First-principles data

compound  space group  case  functional  remark  result  observed
Cs2RuO3  P-62c  -  r2SCAN+rVV10  -  me* (DOS) 44 m₀; electron effective density of states (Nc) at 300 K 7.4e+21 per cm³; energy separation to the next conduction band of the same spin 0.00 eV; m*_DOS,h 48 m₀; 300 K effective density of valence-band states NV 8.4e+21 per cm³; separation of the two highest valence bands in the VBM spin channel 0.00 eV  -
NiAs2O6  P-31m  at T = 600 K  r2SCAN+U  -  frequency below which phonons contribute 50% of κL in 100 nm grains 124 1/cm; frequency below which phonons contribute 90% of κL in 100 nm grains 396 1/cm  -
La2InGa2  P4/mbm  -  r²SCAN  -  La 5d electron count per atom (filled states) 2.1; occupied La 5d band centre relative to EF -1.67 eV; La 4f electron count per atom (filled states) 0.1; occupied La 4f band centre relative to EF -1.05 eV; In 5s electron count per atom (filled states) 1.1; occupied In 5s band centre relative to EF -5.40 eV  -
RbBeH3  P21/c  -  HSE06  -  theoretical band gap 5.42 eV  -
AgSn2Te4  R-3m  -  r2SCAN+rVV10  -  shear modulus of elasticity 17.3 GPa; modulus of elasticity 44.8 GPa; Poisson's ratio 0.30; mass density 6.88 g cm⁻³; bulk modulus 33.5 GPa; universal elastic anisotropy (AU) 1.1  -
nadorite (PbSbO2Cl)  -  -  GW (G0W0 from r2SCAN)  -  theoretical band gap 3.38 eV  -
FeGe  C2/m  -  r²SCAN  -  shortest Fe–Ge distance 2.45 Å; shortest Fe–Fe distance 2.47 Å  -
Y5SbTe5  C2/m  -  r2SCAN+rVV10  -  ε2^inter(0.5 eV) 4.9; ε2^inter(0.75 eV) 11; ε2^inter(1 eV) 3.9; ε2^inter(1.25 eV) 1.8; ε2^inter(1.5 eV) 1.1; ε2^inter(2 eV) 2.7  -
CaSi2B2O8  Pnma  -  r²SCAN  -  bulk modulus B0 111 GPa  bulk modulus 113.6 GPa (danburite, single crystal, 298 K, pressure derivative fixed at 4, single-crystal X-ray diffraction)
CdGaON  Pca21  at T = 300 K  r²SCAN  -  median mean free path of heat carriers 120 nm; median speed of heat-carrying phonons 2.5 km/s; median lifetime of heat-carrying phonons 46 ps  -
CsAgCu2Br4  I222  -  r2SCAN+rVV10  -  Br 4p electron count per atom (filled states) 5.6; centre of gravity of the occupied Br 4p states with respect to the top of the valence band -3.23 eV  -
Ni3Pt  Pnma  -  r²SCAN  -  elastic stiffness C11 352 GPa; elastic stiffness C12 131 GPa; elastic stiffness C13 170 GPa; elastic stiffness C22 351 GPa; elastic stiffness C23 119 GPa; elastic stiffness C33 353 GPa  -
Al3Sc(111) on Zr-ended Zr2SnC(0001) (211 MAX structure)  -  -  r2SCAN+rVV10  -  work of separation W_sep 3.31 J/m2; min(W_sep, 2γ_metal) 3.00 J/m2; wetting angle 0 deg; metal–substrate distance 2.51 Å  -
LiGdP4O12  C2/c  -  r²SCAN  -  upper limit of the phonon spectrum 1342 1/cm; maximum ωLO(Γ) 1330 1/cm; arithmetic mean of the phonon frequencies 528 1/cm; Debye temperature ΘD based on the mean phonon frequency ⟨ω⟩ 1012 K; largest gap in the phonon spectrum 107 1/cm; E_ZPE 98.1 meV per atom  -
LaAu2(SO4)4  C2/m  -  HSE06  -  high-frequency dielectric constant 2.97; refractive index 1.72; linear birefringence 0.303; below-bandgap Fresnel reflectance 0.070; electronic polarizability αe 32.3 Å³ per formula unit  -
Ca6Sn2NF  Fm-3m  -  HSE06+SOC  -  undoped conductivity σ divided by scattering time τ at 300 K 8.6e-05 ×10¹⁸ per Ω m s; undoped conductivity σ divided by scattering time τ at 600 K 0.032 ×10¹⁸ per Ω m s; undoped conductivity σ divided by scattering time τ at 900 K 0.30 ×10¹⁸ per Ω m s  -
VPO4 (vanadium(III) orthophosphate)  Pnma  -  r2SCAN+U  -  energy above the ground-state hull 7 meV per atom; mass density 3.67 g cm⁻³  -
AgAlSiSe4  I-4  Se_{Al} center, under the most favorable growth conditions for the defect  r2SCAN+rVV10 with HSE06 band edges  further charges may be stable  ΔEf(q = +1) with the Fermi energy at the VBM 0.78 eV; ΔEf(q = 0) with the Fermi energy at the VBM 1.46 eV; ΔEf(q = -1) with the Fermi energy at the VBM 2.72 eV; ΔEf(q = -2) with the Fermi energy at the VBM 5.12 eV; ΔEf(q = -3) with the Fermi energy at the VBM 7.45 eV  -
Cu2GaBSe4  I-4  -  r²SCAN  -  k²_max (thickness-shear mode) 0.1 %; highest e31,f under substrate clamping 0.12 C/m²; maximum piezoelectric energy-harvesting figure of merit (FOM) 0.1 GPa  -
Sr2PtAu3Ge4  P-4m2  -  r²SCAN  -  width of the hyperbolic region 0.00 eV; average interband dielectric loss factor ε″ over the 800–2500 nm band 30  -
wurtzite-stannite copper zinc tin sulphide  -  excess electron self-trapped as a small polaron  r²SCAN  no self-trapped carrier was found  self-trapping energy EST 0.00 eV  -
SrCaMo2O8  I-4m2  -  r²SCAN  -  phonon free energy at 50 K 66 meV per atom; phonon free energy at 100 K 63 meV per atom; phonon free energy at 200 K 51 meV per atom; phonon free energy at 298 K 30 meV per atom; phonon free energy at 600 K -69 meV per atom; phonon free energy at 1000 K -256 meV per atom  -
Ca4AgGa  P4/mmm  -  r²SCAN  -  plasma frequency 4.19 eV; rms band velocity at the Fermi level 5.13 ×10⁵ m/s; product of resistivity and mean free path 16.4 ×10⁻¹⁶ Ω m²; ωp,min 4.19 eV; largest principal value of ωp 4.21 eV; ρλ along the most favorable axis 16.4 ×10⁻¹⁶ Ω m²  -
Ca3Cu4Ga2  C2/m  -  r²SCAN  -  Bader volume averaged over Ca sites 15.1 Å³; Bader volume averaged over Cu sites 20.8 Å³; Bader volume averaged over Ga sites 24.8 Å³  -
Cs2FeBrF6  I4/mmm  -  HSE06  -  theoretical band gap 3.18 eV  -
Pt2Si3  P63/mmc  Pt–Si antisite pair, charge: 0  r²SCAN  -  total energy change on exchanging the positions of two nearby atoms 1.59 eV  -
Co8Pt  I4/mmm  -  r2SCAN+rVV10  -  DOS near EF (about ±0.2 eV) 0.754 states/eV per atom; spin polarization near the Fermi level -66.23 %; largest on-site spin moment 1.973 μ_B  -
ZrGeO4 (zirconium orthogermanate)  R-3m  -  PBEsol  -  ΘD (elastic) 496.6 K  -
AlPSe3S  P1  -  r²SCAN  -  r2SCAN Eg w/o SOC 1.73 eV  -
Cs2Li2RhO4  Immm  -  PET-OMat-S (machine-learned potential)  -  V/N 16.7 Å³ per atom  -
Cs2HfF6 (caesium hexafluorohafnate)  P-3m1  -  HSE06+BSE  -  binding energy Eb of the lowest-energy direct exciton 3.073 eV; E_opt (first bright exciton) 6.874 eV; n(589 nm) with excitonic effects 1.602  -
YCuGa3  I-4m2  -  r²SCAN  -  Ga 4p electron count per atom (filled states) 2.4; occupied Ga 4p band centre relative to EF -3.62 eV  -